Compound; Symmetry; Method; F_vib(50 K) [meV/atom]; F_vib(100 K) [meV/atom]; F_vib(200 K) [meV/atom]; F_vib(298 K) [meV/atom]; F_vib(600 K) [meV/atom]; F_vib(1000 K) [meV/atom]
Sr4CrTaO8; Cmmm, orthorhombic; r2SCAN+U; 56; 54; 42; 22; -77; -266
CaMn2P2; P-3m1, trigonal; DFT-r2SCAN; 39; 37; 23; -1; -116; -328